First-principles data

crystal & symmetry & theory & result \\
\hline
CuAu-type NiPt & - & r²SCAN & volume of the conventional unit cell (2 atoms) 26.24 Å³ \\
PbSCl & No. 12 & r2SCAN+rVV10 & unit cell volume 332.4 Å³; number of atoms in the cell 12 \\
RbAgHfTe3 & No. 11 & r2SCAN+rVV10 & cell volume (Z = 2) 382.3 Å³; volume per atom 31.86 Å³ \\
Ti2V4O9 & No. 165 & r2SCAN+U & unit cell volume (30 atoms) 309.0 Å³ \\
HgTl2SnBr4 & No. 12 & GGA-PBEsol & cell volume 507.7 Å³; number of formula units Z 2 \\
Mg3NiO4 & No. 139 & GGA-PBEsol & volume of the unit cell 146.6 Å³; number of formula units Z 2 \\
MgHg3Se2Te2 & P3m1 & GGA-PBEsol & unit-cell volume 251.7 Å³; number of formula units Z 1; volume per atom 31.46 Å³ \\
Ge3C2 & Cm & PET-OMat-S (machine-learned potential) & cell volume (20 atoms) 283.5 Å³; volume per atom 14.17 Å³ \\
KAlC2O6 & No. 148 & SevenNet-0 (machine-learned potential) & cell volume (hexagonal axes) 355.0 Å³; number of formula units Z 3 \\
CdRh2Sn & No. 225 & HISS & unit cell volume (16 atoms) 255.8 Å³ \\
SrZnO2 & R-3m & vdW-DF-cx & conventional cell volume (hexagonal axes, Z = 3) 223.1 Å³ \\
CdHgSTe & No. 25 & HSE & unit cell volume 121.2 Å³; number of formula units Z 1 \\
PbZn7Al16O32 & No. 215 & r²SCAN & conventional cell volume 543.8 Å³; number of formula units Z 1 \\
BaCaCdS3 & No. 63 & SevenNet-l3i5 (machine-learned potential) & unit cell volume 640.2 Å³; number of formula units Z 4 \\
MgSO4 & F-43m & r²SCAN & cell volume 470.2 Å³; number of atoms in the cell 24 \\
MgNiSi & No. 62 & r2SCAN+rVV10 & cell volume V (Z = 4) 167.6 Å³ \\
Sr4GeBr4 & No. 215 & LDA & volume of the conventional unit cell (Z = 1) 343.1 Å³ \\
elemental silicon-III & - & LDA & volume of the conventional unit cell (16 atoms) 284.1 Å³ \\
C40 TaSi2 & P6222 & GGA-PBE & cell volume V 132.0 Å³; number of atoms in the cell 9 \\
Ti3Ru & Pm-3n & rMS-RPBEl & cell volume 126.3 Å³; number of formula units Z 2; volume per atom 15.78 Å³ \\
Nb2CSi & R-3m & GGA-PBE & cell volume V (hexagonal axes) 171.4 Å³; number of atoms in the cell 12 \\
TlAlPAs & No. 25 & PET-OMAD-S (machine-learned potential) & conventional cell volume (Z = 1) 99.27 Å³; volume per atom 24.82 Å³ \\
Au3Te6Se4 & No. 2 & r2SCAN+rVV10 & unit cell volume 718.4 Å³; number of atoms in the cell 26 \\
Li2MgSn & No. 225 & LDA & unit-cell volume (16 atoms) 276.4 Å³; volume per atom 17.28 Å³ \\